Formula & Space group & Functional & Result \\
\hline
GaS & Fm-3m & r2SCAN+D4 & unit cell volume 139.7 Å³; number of formula units Z 4 \\
MgSi₂ & P3̄m1, no. 164 & WC & unit-cell volume 58.15 Å³; number of atoms in the cell 3; volume per atom 19.38 Å³ \\
BaRh2Cd & R-3m & DFT-HSE06 & unit cell volume (hexagonal axes) 305.0 Å³; number of formula units Z 3 \\
ReAg₂I₂Cl₄ & P2₁/c, no. 14 & r2SCAN+rVV10 & cell volume 501.8 Å³; number of formula units Z 2 \\
yttrium orthoniobate & P2₁, no. 4 & MACE-MPA-0 (machine-learned potential) & unit cell volume (Z = 2) 150.4 Å³ \\
YP₆ & Pm3̄m, no. 221 & SCAN & volume of the conventional unit cell 179.5 Å³; number of atoms in the cell 7 \\
ordered Ba₀.₅Sr₀.₅TlI₃ & R3, no. 146 & DFT (LDA) & cell volume (hexagonal axes) 1345 Å³; number of atoms in the cell 30 \\
PbS & Cmcm & rev-vdW-DF2 & conventional cell volume 208.1 Å³; number of formula units Z 4 \\
GaCaI₃ & Cmcm, no. 63 & r2SCAN+rVV10 & conventional cell volume 736.6 Å³; number of atoms in the cell 20 \\
TiGeO₄ & P4̄2₁m, no. 113 & rigid-ion Morse (force field) & cell volume 119.1 Å³; number of formula units Z 2 \\
LaYO₃ & R32, no. 155 & DFT-PBEsol & unit cell volume (hexagonal axes) 469.8 Å³; number of formula units Z 6 \\
CuIrMo₂ & Fmmm, no. 69 & DFT-HSE06 & volume of the conventional unit cell (Z = 4) 224.5 Å³ \\
Zn₃Pd₂Mg & P6/mmm, no. 191 & DFT-r2SCAN & conventional cell volume 95.83 Å³; number of formula units Z 1 \\
Ni₇Ag & R3̄m, no. 166 & SevenNet-l3i5 (machine-learned potential) & unit cell volume (hexagonal axes) 283.3 Å³; number of formula units Z 3 \\
Ba2Sr3Pt & Immm & MACE-MPA-0 (machine-learned potential) & conventional cell volume 597.4 Å³; number of atoms in the cell 12; volume per atom 49.78 Å³ \\
MgCd2Hg2Se5 & I-4m2 & HISS & cell volume 562.8 Å³; number of atoms in the cell 20; volume per atom 28.14 Å³ \\
Al4Se3S3 & P1 & PET-OMAD-S+D3(BJ) (machine-learned potential) & unit-cell volume 216.9 Å³; number of atoms in the cell 10 \\
AlSc₂ & P6₃/mmc, no. 194 & DFT-PBE & unit cell volume 128.0 Å³; number of formula units Z 2; volume per atom 21.33 Å³ \\
GeSc₂S₂Te₂ & Imm2, no. 44 & DFT-PBE & cell volume V 387.0 Å³; number of formula units Z 2; volume per atom 27.65 Å³ \\
Cd₂BaO₃ & P3̄m1, no. 164 & DFT-r2SCAN & volume of the conventional unit cell 91.80 Å³; number of atoms in the cell 6 \\
SnTiO₄ & I4̄m2, no. 119 & mBEEF & conventional cell volume (12 atoms) 152.1 Å³ \\
Mo₃Hf₂N₅ & I4/mmm, no. 139 & SevenNet-0 (machine-learned potential) & unit cell volume 218.1 Å³; number of formula units Z 2 \\
CdSr₂O₃ & P3̄m1, no. 164 & DFT-PBEsol & unit cell volume 91.76 Å³; number of formula units Z 1 \\
Zn₁₂SeSTe₁₀ & P1, no. 1 & DFT-r2SCAN & unit cell volume (24 atoms) 652.3 Å³ \\